Simulation summary

[r2SCAN+rVV10] KGdGeS4 in P21, at 300 K: κ_lat (a axis) = 1.5 W m⁻¹ K⁻¹, κ_lat (b axis) = 1.2 W m⁻¹ K⁻¹, lattice thermal conductivity along [001] = 0.65 W m⁻¹ K⁻¹
[r2SCAN] NaCl-type thulium nitride, absolute temperature 300 K: lattice thermal conductivity κL = 28 W m⁻¹ K⁻¹, phonon thermal conductivity of the isotopically pure crystal = 28 W m⁻¹ K⁻¹, κL at 100 nm grain size = 17 W m⁻¹ K⁻¹, thermal diffusivity α (lattice only) = 11 mm²/s, volumetric heat capacity at constant volume = 2.52 MJ/(m³ K), anharmonic phonon linewidth as a percentage of phonon frequency (weighted by heat capacity) = 1.4
[r2SCAN+rVV10] AgCuPSe4 in I-4, no. 82, absolute temperature 300 K (remark: metallic, and in good metals electrons carry most of the heat; the lattice part leaves out scattering by electrons, so may be too high): lattice thermal conductivity κL = 0.83 W m⁻¹ K⁻¹, phonon thermal conductivity of the isotopically pure crystal = 0.83 W m⁻¹ K⁻¹, κL at 100 nm grain size = 0.68 W m⁻¹ K⁻¹, thermal diffusivity α (lattice only) = 0.52 mm²/s, volumetric heat capacity at constant volume = 1.59 MJ/(m³ K), anharmonic phonon linewidth as a percentage of phonon frequency (weighted by heat capacity) = 4.9
[r2SCAN] Gd2MoO3(SeO3)3 in P-1, no. 2, absolute temperature 300 K: lattice thermal conductivity κL = 3.4 W m⁻¹ K⁻¹, phonon thermal conductivity of the isotopically pure crystal = 3.4 W m⁻¹ K⁻¹, κL at 100 nm grain size = 2.3 W m⁻¹ K⁻¹, thermal diffusivity α (lattice only) = 1.4 mm²/s, volumetric heat capacity at constant volume = 2.33 MJ/(m³ K), anharmonic phonon linewidth as a percentage of phonon frequency (weighted by heat capacity) = 1.6